DFT results

Compound  Space group  System  Functional  Remark  E_surf [J/m^2]
Ti3N  No. 167  (10-10) surface plane, Ti3N termination above Ti3N  r²SCAN  -  2.48
Ni2O(PO4)  No. 141  (001) surface plane, a half layer of Ni termination above 2 O  r²SCAN  -  1.03
Nd3NS3  No. 62  (100) surface plane  r2SCAN+rVV10  -  0.64
B35 CoSn  -  (10-10) surface plane, without spin polarization  GGA-PBEsol  -  1.50
HfNb4Sb4  No. 87  (120) surface plane  r²SCAN  -  1.06
SrCuGe  No. 187  (11-20) surface plane, film thickness 6.2 Å  HSE  doubtful: it includes the strain energy of another functional's geometry  0.91
BaIr  No. 194  (11-20) surface plane, film thickness 10.5 Å  PET-OMat-S (machine-learned potential)  -  0.60
Nb4Fe2N  No. 227  (100) surface plane, a half layer of Nb termination above Nb  r²SCAN  -  3.00
Co2Al  No. 164  (01-12) surface plane  r²SCAN  -  2.22
Li4Sn  No. 166  (01-15) surface plane  r²SCAN  -  0.58
YPt2B  No. 180  (10-10) surface plane, a half layer of YB termination above 2 Pt  r²SCAN  -  1.95
LiSr2HgSnBi  No. 156  (10-11) surface plane  r²SCAN  -  0.66
monoclinic Y2WO6  -  (100) surface plane, a half layer of YO2 termination above O  r²SCAN  -  1.27
wurtz-stannite AgCd2GaS4  -  (100) surface plane  r2SCAN+rVV10  -  0.56
Ta3W4GeSi13  No. 5  (100) surface plane  r2SCAN+rVV10  -  2.36
Zr3P  No. 86  (101) surface plane  r²SCAN  -  1.88
Mo3Pd2N  No. 213  (100) surface plane, Mo termination above Pd  r²SCAN  -  2.71
Cu2SBr  I-42d  (110) surface  r2SCAN+rVV10  -  0.52
tetragonal Lu2Ge2O7  -  (101) surface plane, O termination above O  r²SCAN  -  1.35
CdZn3O4  No. 215  (331) surface plane  r2SCAN+rVV10  may be polar  1.45
Sc8C3N  No. 166  (0001) surface plane, 4 Sc termination above C3N  r²SCAN  -  1.31
Pb4CdS3Se2  No. 160  (11-20) surface plane, film thickness 4.2 Å  r²SCAN  -  0.20
MgCdHf2N4  No. 13  (121) surface plane  r²SCAN  -  1.17
CaCu4Zn4  I4/m  (101) surface, 7.6 Å film  vdW-DF-cx  doubtful: it includes the strain energy of another functional's geometry  1.59
KNaLaNbO5  No. 129  (100) surface plane, film thickness 8.6 Å  HSE  -  0.78
Cs2PtSn3  No. 189  (21-30) surface plane  r2SCAN+rVV10  perhaps lowered by a distortion  0.32
YSc7In8Se16  No. 12  (100) surface plane  r²SCAN  -  0.36
NiRh4In3  No. 229  (111) surface plane  GGA-PBEsol  -  1.94
MoFeSi  F-43m  (331) surface, no spin  r²SCAN  -  3.00
Sr2CuGaO3S  P4/nmm  (100) surface, ending in Sr2CuGaO3S over Sr2CuGaO3S  r²SCAN  -  1.00
Mo3B2  P4/mbm  (201) surface  r²SCAN  -  2.82
Au2InAlTe4  No. 82  (100) surface plane  r²SCAN  -  0.40